First-principles data

Within r2SCAN+rVV10 with HSE06 band edges, interstitial Pd in Pd(IO3)2 [Pbca] is found to have a 300 K emission peak width (FWHM) for capture of a VBM hole by the 0 charge state of 0.47 eV.
Within r2SCAN with HSE06 band edges, O_N in β-Ge3N4 [P63/m, #176] (Wyckoff 2c, x = 1/3, y = 2/3, z = 0.25) is found to have a 300 K emission peak width (FWHM) for capture of a VBM hole by the -1 charge state of 0.58 eV.
Nb_Mo in HfMo2O8 [P-31c, #163] was studied in r2SCAN+rVV10 with HSE06 band edges, where its full width at half maximum of the emission band at 300 K for electron capture at charge 0 equals 0.75 eV.
Within r2SCAN with HSE06 band edges, O vacancy in Sr2MgMoO6 [I4/m] (site 4e at 0 0 0.26) (remark: further charges may be stable) is found to have a 300 K emission peak width (FWHM) for capture of a VBM hole by the +1 charge state of 0.65 eV.
Within r2SCAN with HSE06 band edges, Nd substituting for Sn in SnAl4O7 [No. 31] (remark: further charges may be stable) is found to have a 300 K emission peak width (FWHM) for capture of a VBM hole by the 0 charge state of 0.73 eV.
Al_Mg in double perovskite Ba2MgWO6 was studied in r2SCAN with HSE06 band edges (remark: further charges may be stable), where its 300 K emission peak width (FWHM) for capture of a VBM hole by the 0 charge state equals 0.65 eV.
Within r2SCAN with HSE06 band edges, Ni_Mg in CuMg2InS4 [I-42m, #121] (remark: further charges may be stable) is found to have a full width at half maximum of the emission band at 300 K for electron capture at charge +1 of 0.26 eV.
Y vacancy in Y2ZnO4 [C2/m] (site 4i at 0.11 0 0.45) was studied in r2SCAN with HSE06 band edges, where its full width at half maximum of the emission band at 300 K for electron capture at charge -2 equals 0.65 eV.
Within r2SCAN+rVV10 with HSE06 band edges, Ni_Sc in ScAsS3 [Pnma, #62] is found to have a full width at half maximum of the emission band at 300 K for electron capture at charge +1 of 0.40 eV.
Within r2SCAN with HSE06 band edges, Al_Mg in Mg3WN4 [Pmn21, #31] (4b (0.25, 0.33, 0.5)) (remark: further charges may be stable) is found to have a 300 K emission peak width (FWHM) for capture of a VBM hole by the 0 charge state of 0.63 eV.
Within r2SCAN+rVV10 with HSE06 band edges, Ba vacancy in Ba6Te3SeS2 [C2/m] (site 8j at 0.25 0.33 0.73) is found to have a full width at half maximum of the emission band at 300 K for electron capture at charge -1 of 0.34 eV.
Within r2SCAN with HSE06 band edges, P_S in NaBS2 [R-3c, #167] (Wyckoff 18e, x = 0.88, y = 0, z = 0.25) is found to have a full width at half maximum of the emission band at 300 K for electron capture at charge 0 of 0.47 eV.